Q: What does AMSET without the carriers' screening of phonons (r2SCAN's bands fitted to HSE06's, with spin-orbit coupling) give for 1T-ZrSe2 (P-3m1) (temperature: 900, bands: hse06, carriers: electrons, doping: 19)?
A: The AMSET electron mobility along the second-best axis at 900 K is 12 cm²/Vs, the polar optical phonon (POP) fraction of intrinsic electron scattering at 900 K is 94 %, the electron POP scattering rate at 900 K (undoped crystal) is 319.6 per ps and the electrical conductivity σ calculated with AMSET for 10¹⁹ cm⁻³ electron doping at 900 K is 16 S/cm.